With r²SCAN+rVV10, we obtain for Sn5AsSe4 [I4/m] an ε″ (interband, 3 eV) of 18 and an ε″ (interband, 5 eV) of 4.0.